DFT results

| Compound | Symmetry | Method | HSE06 high-frequency dielectric constant in the independent-particle approximation | α at 248 nm based on the HSE06 electronic structure [per μm] |
|---|---|---|---|---|
| Cu2CdSiTeSe3 | Cm | HSE06 with independent particles | 7.36 | 85.30 |